RPBE run on TaMoB in Cmcm, slab: large finished: adsorption energy of H2O by RPBE = -0.60 eV, adsorption energy of NH3 by RPBE = -0.95 eV, adsorption energy of H2O less that of NH3 by RPBE = 0.345 eV